Computed values

AgAl7 (space group P2/m) | optB88-vdW | unit cell volume 134.4 Å³ | number of formula units Z 1
CrHf4NbN6 (space group P-3m1) | PET-OMat-S (machine-learned potential) | unit cell volume (12 atoms) 132.5 Å³ | volume per atom 11.04 Å³
Cu5Te2F (space group P321) | r²SCAN+rVV10 | unit cell volume 144.2 Å³ | number of formula units Z 1 | volume per atom 18.02 Å³
Ta4Co4Si7 (space group I4/mmm) | r2SCAN | unit cell volume 764.4 Å³ | number of formula units Z 4
CoAl2VO6 (space group R3) | r2SCAN | unit cell volume (hexagonal axes, 30 atoms) 275.4 Å³
lithium iodate (LiIO3) (space group P6_3) | r2SCAN | unit cell volume (10 atoms) 133.6 Å³ | volume per atom 13.36 Å³
ZrOTe (space group P4/nmm) | SevenNet-0+D3(BJ) (machine-learned potential) | unit cell volume 115.0 Å³ | number of formula units Z 2
ordered TiSi0.5Ge0.5O4 (space group I-4m2) | r2SCAN | unit cell volume (24 atoms) 241.8 Å³
Ta4WCr (space group P4/mmm) | r2SCAN | unit cell volume 99.40 Å³ | number of atoms in the cell 6
La2Ti3O9 (space group I4/mcm) | r2SCAN | unit cell volume 703.9 Å³ | number of atoms in the cell 56
TiAs2 (space group Pnma) | r2SCAN | unit cell volume (12 atoms) 202.2 Å³ | volume per atom 16.85 Å³
WZnAl2 (space group I-4m2) | LDA+SOC | unit cell volume (8 atoms) 112.9 Å³